Calculated properties

When monoclinic Al3InP2Sb2 in C2 is calculated with SG4, the volume of the conventional unit cell is 405.9 Å³, the number of formula units Z is 2 and the volume per atom is 25.37 Å³.